DFT results

We ran HSE06 hybrid DFT on F at an interstitial site next to Zr-site Mg in m-ZrO₂ (remark: Mg_Zr–F_i can rearrange into a lower defect) and found that its total magnetization for charge state q = -3 is 0 μB.